Computed values

* tetragonal Ir₈Ni [I4/mmm], +1.5% uniaxial strain along [100]: HSEsol+SOC calculated band gap 0.00 eV